r2SCAN+rVV10 predicts that a GaAs(110) [F-43m]/Te3SeO8(001) [P-1] junction has an interfacial work of separation of 0.31 J m-2, a shortest distance across the interface of 1.93 Å and an interface dipole potential of 0.38 eV.
r2SCAN+rVV10 gives a TaSi2(0001) [P6_422]/TaN(10-10) [P-6m2] junction an interfacial work of separation of 2.68 J m-2, a shortest distance across the interface of 1.82 Å and a contact potential difference (CPD) of -0.96 eV.
r2SCAN+rVV10 predicts that F-43m CdS(100) on Pnma SrZrO3(010), fit 2 has an interfacial work of separation of 1.08 J m-2, a shortest distance across the interface of 2.17 Å and an interface dipole potential of 0.115 eV.
r2SCAN+rVV10 predicts that a Ni2Si(100) [Pnma]/YNi2(100) [Fd-3m] junction has an interfacial work of separation of 3.78 J m-2, a shortest distance across the interface of 2.27 Å and a contact potential difference (CPD) of 1.82 eV.
r2SCAN+rVV10 predicts that P3121 AlPO4(10-10) on C2/c SnNb2O6(100) has an interfacial work of separation of 0.32 J m-2, a shortest distance across the interface of 2.24 Å and an interface dipole potential of 0.93 eV.
r2SCAN+rVV10 gives a Ta(110) [Im-3m]/PrNbO4(010) [C2/c] junction (remark: this method failed a lab check: work of separation) an interfacial work of separation of 1.66 J m-2.
r2SCAN+rVV10 gives P63/mmc AuSn(0001) on C2/m CuAl(001) an interfacial work of separation of 2.08 J m-2, a shortest distance across the interface of 2.51 Å and a contact potential difference (CPD) of -0.378 eV.
r2SCAN+rVV10 predicts that a Mg3BN3(10-12) [P6_3/mmc]/HfO2(001) [P4_2/nmc] junction, fit 2 has an interfacial work of separation of 1.92 J m-2, a shortest distance across the interface of 1.97 Å and an interface dipole potential of -0.433 eV.